crystal, case, method, remark, result
TaNi₃/F-terminated diamond (111), -, r²SCAN with HSE06 band edges, this method failed its lab check, n-SBH 1.12 eV; p-SBH 4.18 eV
single-layer MoTe₂/Ti₃C₂Cl₂ interface, -, r²SCAN+rVV10 with HSE06 band edges, "this method failed a lab check: a barrier's change between two contacts, against spectra", n-SBH 0.881 eV; p-SBH 0.495 eV
MoSe₂ (0001) with a BaAg₅ (0001) overlayer, -, r²SCAN+rVV10 with HSE06 band edges, this method failed a lab check: a barrier's change between two metals on one substrate, n-SBH 0.363 eV; p-SBH 1.04 eV
Cmcm ScSi(010) on I-42d CuAlTe2(110), -, r²SCAN+rVV10 with HSE06 band edges, this method failed a lab check: a barrier's change between two metals on one substrate, n-SBH 1.38 eV; p-SBH 0.73 eV
SrN₆ (011) with a BaMoO₃ (100) overlayer, -, r²SCAN+rVV10 with HSE06 band edges, this method failed a lab check: a barrier's change between two metals on one substrate, n-SBH 1.53 eV; p-SBH 3.38 eV
InBi on AlGaN2(10-10), -, r²SCAN with HSE06 band edges, this method failed its lab check, n-SBH 1.74 eV; p-SBH 2.44 eV
Ag₂BaS₂ (0001) with a ZrMo₂ (100) overlayer, -, r²SCAN+rVV10 with HSE06 band edges, this method failed a lab check: a barrier's change between two metals on one substrate, n-SBH 0.149 eV; p-SBH 1.84 eV
TiNi/H-terminated diamond (001), -, r²SCAN with HSE06 band edges, this method failed its lab check, n-SBH 3.17 eV; p-SBH 2.13 eV
TiRh₃/AlN (0001̄), -, r²SCAN with HSE06 band edges, this method failed its lab check, n-SBH 3.09 eV; p-SBH 2.52 eV
"GaPO₄ (101̄0) with a Nb₂AlC (0001) overlayer, fit 2", -, r²SCAN+rVV10 with HSE06 band edges, this method failed a lab check: a barrier's change between two metals on one substrate, n-SBH 0.553 eV; p-SBH 6.16 eV
Sm₀.₉Nb₀.₁O₁.₆/GaN stack, -, r²SCAN with hybrid band edges, a learned potential made the glass; this method failed a lab check: barrier for electrons; 4f levels left out, conduction band discontinuity ΔEc (positive if higher in Sm₀.₉Nb₀.₁O₁.₆) 1.30 eV
"K₂Se (110) with a Cu (110) overlayer, fit 3", -, r²SCAN+rVV10 with HSE06 band edges, this method failed a lab check: a barrier's change between two metals on one substrate, n-SBH 0.442 eV; p-SBH 2.52 eV
monolayer MoTe2 on Ru(0001), -, r²SCAN+rVV10 with HSE06 band edges, "this method failed a lab check: a barrier's change between two contacts, against spectra", n-SBH 0.736 eV; p-SBH 0.639 eV
Lu on Si(110), -, r²SCAN with HSE06 band edges, -, n-SBH 0.47 eV; p-SBH 0.64 eV
single-layer MoS₂/CoSi₂ (110) interface, -, r²SCAN+rVV10 with HSE06 band edges, "this method failed a lab check: a barrier's change between two contacts, against spectra", n-SBH 0.553 eV; p-SBH 1.525 eV
Fm-3m Ir(100) on Imma Zn2SnO4(001) [spinel (100)], -, r²SCAN+rVV10 with HSE06 band edges, this method failed a lab check: a barrier's change between two metals on one substrate, n-SBH 0.577 eV; p-SBH 2.24 eV
MnO₂ (100) with an Au (100) overlayer, -, r²SCAN+rVV10 with HSE06 band edges, this method failed a lab check: a barrier's change between two metals on one substrate, n-SBH 0.353 eV; p-SBH 1.42 eV
"ErAs(001)//GaAs(001) interface (As-terminated), Ge_Ga substitutional", 1.56·10¹⁴ at./cm², r2SCAN meta-GGA, the Fermi level reaches a band edge; a lone dopant may differ; an idealized interface; this method failed its lab check on Si and Ge, "Schottky barrier height for electrons, φBn 0.52 eV; p-type Schottky barrier height 0.44 eV"
"EuSi₂/Si (110), with B segregation", -, r²SCAN with HSE06 band edges, this method failed its lab check, n-SBH 0.45 eV; p-SBH 0.67 eV
TaGe₂/BP (001), -, r²SCAN with HSE06 band edges, this method failed a lab check: a barrier's change between two contacts on one III–V crystal; this method failed a lab check: a barrier's change between two nitrides or other such compounds on Si or Ge, n-SBH 1.28 eV; p-SBH 0.67 eV
HfO₂/single-layer MoTe₂ stack, -, r²SCAN with hybrid band edges, a learned potential made the glass; this method failed its lab check, conduction band discontinuity ΔEc (positive if higher in HfO₂) 1.716 eV; valence band discontinuity ΔEv (positive if higher in MoTe₂) 3.143 eV
NbRuSb (100) with a NbPd₃ (001) overlayer, -, r²SCAN+rVV10 with HSE06 band edges, this method failed a lab check: a barrier's change between two metals on one substrate, n-SBH 0.36 eV; p-SBH 0.63 eV
WO₃ (001) with a ZrSi₂ (010) overlayer, -, r²SCAN+rVV10 with HSE06 band edges, this method failed a lab check: a barrier's change between two metals on one substrate, n-SBH -0.96 eV; p-SBH 2.62 eV
SrMg₂Sb₂ (0001) with a Fe₃Si (111) overlayer, -, r²SCAN+rVV10 with HSE06 band edges, this method failed a lab check: a barrier's change between two metals on one substrate, n-SBH 0.59 eV; p-SBH 0.71 eV